Computed values

AuAlSe₂ (space group P-4m2, No. 115) by LDA → lowest optical phonon at the zone centre (negative if imaginary) -92.92 cm⁻¹
Mg₃ZnO₄ (space group Pmmm, No. 47), P = 4 GPa by GGA-PBEsol → lowest optical phonon at the zone centre (negative if imaginary) 157.5 cm⁻¹, mean lattice thermal conductivity at 300 K 22.43 W/(m K), mean lattice thermal conductivity at 300 K with a single isotope of each element 23.35 W/(m K)
WGe₂ (space group P6₂22, No. 180), in the CrGe₂ lattice by r²SCAN → lowest optical phonon at the zone centre (negative if imaginary) 127.5 cm⁻¹
In4BAs5 (space group R3m) by PET-OMat-S (machine-learned potential) → lowest optical phonon at the zone centre (negative if imaginary) 32.03 cm⁻¹
Ga4TeSe5 (space group C2) by GGA-PBEsol → lowest optical phonon at the zone centre (negative if imaginary) 42.60 cm⁻¹, reflectance at 589 nm 49.64 %, refractive index at 589 nm 4.627, extinction coefficient at 589 nm 2.256, refractive index at 193 nm 1.445, extinction coefficient at 193 nm 2.481
Cs₃KAu₂AsP (space group Pm, No. 6) by r²SCAN → lowest optical phonon at the zone centre (negative if imaginary) 33.18 cm⁻¹
Nb₅Al (space group Cmmm, No. 65) by HSE06 → lowest optical phonon at the zone centre (negative if imaginary) 115.0 cm⁻¹
LuCo₂Ge₂ (space group I4/mmm, No. 139), +3% strain along the [001] axis, no transverse cell relaxation by r²SCAN → lowest optical phonon at the zone centre (negative if imaginary) 94.68 cm⁻¹
CsK₂As (space group Fm-3m, No. 225) by GGA-PBEsol → lowest optical phonon at the zone centre (negative if imaginary) 52.76 cm⁻¹
BaZrP₂ (space group R-3m, No. 166) by HSE06 → lowest optical phonon at the zone centre (negative if imaginary) 96.72 cm⁻¹
ZnCd₂Hg₃Te₆ (space group P3m1, No. 156) by PET-MAD-S 1.6+D3(BJ) (machine-learned potential) → lowest optical phonon at the zone centre (negative if imaginary) 13.36 cm⁻¹, mean lattice thermal conductivity at 300 K 1.140 W/(m K), lattice thermal conductivity across the c axis at 300 K 1.187 W/(m K), lattice thermal conductivity along the c axis at 300 K 1.047 W/(m K), mean lattice thermal conductivity at 300 K with a single isotope of each element 1.147 W/(m K)
Mg₂CoZn₂Cd (space group C2/m, No. 12) by GGA-PBEsol → lowest optical phonon at the zone centre (negative if imaginary) 57.90 cm⁻¹
beta-cristobalite SiO2 (space group I-42d), +1% uniaxial strain along [110] by r²SCAN → lowest optical phonon at the zone centre (negative if imaginary) 131.4 cm⁻¹, mean lattice thermal conductivity at 300 K 10.57 W/(m K), lattice thermal conductivity across the c axis at 300 K 10.90 W/(m K), lattice thermal conductivity along the c axis at 300 K 9.908 W/(m K), mean lattice thermal conductivity at 300 K with a single isotope of each element 10.59 W/(m K) [expt.: unstrained SiO2 (amorphous, fused silica): thermal conductivity 1.34 W/(m K) (298 K); unstrained SiO2 (quartz, P3121): thermal conductivity 6.69 W/(m K) (single crystal, in the basal plane, approximate value); unstrained SiO2 (α-quartz, P3121): thermal conductivity 8.8 W/(m K) (single crystal, along c, 350 K)]
CdZn5S4Se2 (space group P3m1), +1.12% shear strain between [11-20] and [1-100] by GGA-PBEsol → lowest optical phonon at the zone centre (negative if imaginary) 28.83 cm⁻¹
Y₆NbO₁₂ (space group R-3, No. 148) by r²SCAN → lowest optical phonon at the zone centre (negative if imaginary) 121.5 cm⁻¹
Ca3GaO (space group Pm-3m), +0.8% biaxial strain in the (001) plane by LDA (remark: doubtful) → lowest optical phonon at the zone centre (negative if imaginary) 108.0 cm⁻¹
monoclinic CBr₄ (space group C2/c, No. 15) by rVV10 → lowest optical phonon at the zone centre (negative if imaginary) 13.93 cm⁻¹
Mg2NiGa3 (space group Pmm2) by PET-OMat-S (machine-learned potential) → lowest optical phonon at the zone centre (negative if imaginary) 41.95 cm⁻¹
Mn2FeGa (space group F-43m) by HSE06 (remark: doubtful) → lowest optical phonon at the zone centre (negative if imaginary) 141.9 cm⁻¹
Mg4ZnO5 (space group Immm) by GGA-PBEsol → lowest optical phonon at the zone centre (negative if imaginary) 135.5 cm⁻¹, mean electronic relative permittivity 3.532, mean lattice thermal conductivity at 300 K 18.29 W/(m K), mean lattice thermal conductivity at 300 K with a single isotope of each element 18.98 W/(m K), long-wavelength refractive index (mean over directions) 1.879
CuHg₂AlSe₄ (space group I-42m, No. 121) by GGA-PBEsol → lowest optical phonon at the zone centre (negative if imaginary) 34.61 cm⁻¹, mean lattice thermal conductivity at 300 K 1.468 W/(m K), lattice thermal conductivity across the c axis at 300 K 1.683 W/(m K), lattice thermal conductivity along the c axis at 300 K 1.039 W/(m K), mean lattice thermal conductivity at 300 K with a single isotope of each element 1.476 W/(m K)
W₂Ni (space group I4/mcm, No. 140) by AM05 → lowest optical phonon at the zone centre (negative if imaginary) 99.89 cm⁻¹
Rb₂Zn₂OSe₂ (space group C2/m, No. 12), +2% strain along the [100] axis, no transverse cell relaxation by GGA-PBEsol → lowest optical phonon at the zone centre (negative if imaginary) 65.77 cm⁻¹, mean electronic relative permittivity 4.906, long-wavelength refractive index (mean over directions) 2.215
Cu₃N (space group Pm-3m, No. 221), +3% strain along the [111] axis, no transverse cell relaxation by MACE-MPA-0 (machine-learned potential) → lowest optical phonon at the zone centre (negative if imaginary) 83.92 cm⁻¹